With r2SCAN, we obtain for cubic W₂Rh (Fd-3m) (lattice fixed to that of Cr₂Rh) (remark: without LO-TO splitting) a highest phonon wavenumber at q = 0 (without LO–TO splitting) of 466 1/cm.
With HSE06, we obtain for a pair made of an Y-on-Zr substitution and H in an interstitial position in ordered Hf₀.₅Zr₀.₅O₂ (Pc) (atomically ordered alloy) a binding energy (> 0 is attractive) for (Y_Zr–Hᵢ)⁺¹ from Y_Zr⁰ + Hᵢ⁺¹ of 0.10 eV, a binding energy (> 0 is attractive) for (Y_Zr–Hᵢ)⁰ from Y_Zr⁻¹ + Hᵢ⁺¹ of 0.21 eV and a binding energy (> 0 is attractive) for (Y_Zr–Hᵢ)⁻² from Y_Zr⁻¹ + Hᵢ⁻¹ of 0.17 eV.
Calculations on rhombohedral Sb₄Se₃ (R-3m) with r²SCAN+rVV10 yield a vibrational free energy at 50 K of 18 meV/atom, a vibrational free energy at 100 K of 10 meV/atom, a vibrational free energy at 200 K of -19 meV/atom, a vibrational free energy at 298 K of -61 meV/atom, a vibrational free energy at 600 K of -233 meV/atom and a vibrational free energy at 1000 K of -520 meV/atom.
Calculations on CoPt2AgAl4 (Pmmm) with MACE-MPA-0 (machine-learned potential) yield a lowest zone-centre optic mode frequency (negative when imaginary) of 15.10 1/cm.